{"compound": "TiAuIn", "space_group": "F4̄3m, #216", "method": "DFT-PBEsol", "volume [Å³ per atom]": 20.3}
{"compound": "KNaIrF₆", "space_group": "P312, #149", "method": "DFT-r2SCAN", "field gradient Vzz (K) [×10²¹ V/m²]": -1.03, "field gradient's asymmetry (K)": 0.00, "quadrupole coupling size (K) [MHz]": 1.50, "highest NQR line (K) [MHz]": 0.751, "field gradient Vzz (Na) [×10²¹ V/m²]": 0.67, "field gradient's asymmetry (Na)": 0.00}
{"compound": "La5Au2Zn", "space_group": "I4/mcm", "method": "DFT-r2SCAN", "log moment slope with log volume": 5.51, "hydrostatic bulk modulus [GPa]": 37.2}
{"compound": "hexagonal PuH₃ (101̄0) surface", "space_group": "P6₃/mmc, #194", "system": "terminated by a half-occupied layer of H over PuH₂, from the bulk band edges", "method": "DFT-HSE06", "surface electron affinity [eV]": 4.03}